DFT results

We ran r2SCAN on BaCuTeO$_{6}$ (space group P312) and found that its unit cell volume is 132.3 Å³ and its number of atoms in the cell is 9.
When the yttrium iridium telluride Y$_{2}$IrTe (space group R3m) is calculated with r²SCAN+rVV10, the unit cell volume (hexagonal axes) is 316.7 Å³ and the number of formula units Z is 3.
We ran BLYP on MgO2 (space group Cmcm) and found that its unit cell volume (12 atoms) is 133.1 Å³.
When Al$_{6}$NP$_{3}$As$_{2}$ (space group Pm) is calculated with GFN1-xTB (tight binding), the unit cell volume (12 atoms) is 237.4 Å³.
We ran HSE06+D3 on the barium tin sulfide BaSnS$_{3}$ (space group Pnma) and found that its unit cell volume (20 atoms) is 467.8 Å³ and its volume per atom is 23.39 Å³.
When PtSnSe (space group Pca21) is calculated with r2SCAN, the unit cell volume (Z = 4) is 252.1 Å³.
We ran PBEsol on Ni9Hf7Ti2 (space group Cm) and found that its unit cell volume is 538.0 Å³ and its number of formula units Z is 2.
We ran PET-OMAD-S (machine-learned potential) on Hf6C5 (space group C2/m) and found that its unit cell volume (22 atoms) is 295.6 Å³.
We ran r2SCAN on YSF (space group Pnma) and found that its unit cell volume is 201.7 Å³, its number of formula units Z is 4 and its volume per atom is 16.81 Å³.
We ran EAM (force field) on the Fe-Pt-Ni compound Fe$_{4}$Pt$_{5}$Ni$_{4}$ (space group I4/m) and found that its unit cell volume (26 atoms) is 317.7 Å³.
We ran r2SCAN on the Nb-Ga-Al compound NbGaAl (space group Imm2) and found that its unit cell volume is 97.20 Å³ and its number of atoms in the cell is 6.
We ran r²SCAN+rVV10 on MgBeSe2 (space group I-42d) and found that its unit cell volume is 338.2 Å³ and its number of atoms in the cell is 16.
We ran r2SCAN on the Nb-Co compound Nb$_{5}$Co (space group P2/m) and found that its unit cell volume (Z = 1) is 99.85 Å³.
When Nb4BCP2 (space group P-3m1) is calculated with SevenNet-0 (machine-learned potential), the unit cell volume (Z = 1) is 113.7 Å³.
We ran PBEsol on the Li-Hf-Pt-In compound LiHfPtIn (space group F$\bar{4}$3m) and found that its unit cell volume is 267.0 Å³ and its number of atoms in the cell is 16.
We ran r2SCAN on MgNiZnGe (space group F-43m) and found that its unit cell volume is 227.5 Å³, its number of atoms in the cell is 16 and its volume per atom is 14.22 Å³.
We ran PBEsol on TaMoCSn (space group Pmm2) and found that its unit cell volume (Z = 1) is 70.56 Å³.
When TiTaMoCo (space group Imm2) is calculated with PBEsol, the unit cell volume is 117.7 Å³ and the number of atoms in the cell is 8.
When the tantalum niobium carbide TaNbC (space group P3m1) is calculated with MACE-MPA-0 (machine-learned potential), the unit cell volume (Z = 1) is 41.70 Å³.
When the zinc manganese fluoride ZnMn$_{2}$F$_{6}$ (space group C2/m) is calculated with r2SCAN, the unit cell volume is 451.8 Å³ and the number of formula units Z is 4.
When Tl2AcS8 (space group C2/m) is calculated with r²SCAN+rVV10, the unit cell volume (Z = 2) is 576.8 Å³.
We ran PBEsol on the ruthenium nickel silicide RuNiSi$_{4}$ (space group R$\bar{3}$m) and found that its unit cell volume (hexagonal axes) is 250.0 Å³ and its number of formula units Z is 3.
When the zinc nickel cobalt selenide Zn$_{2}$NiCo$_{2}$Se$_{5}$ (space group P$\bar{4}$m2) is calculated with r2SCAN, the unit cell volume (Z = 2) is 425.8 Å³.
We ran SevenNet-l3i5 (machine-learned potential) on the scandium gallium nitride ScGaN$_{2}$ (space group P$\bar{4}$m2) and found that its unit cell volume is 53.00 Å³ and its number of formula units Z is 1.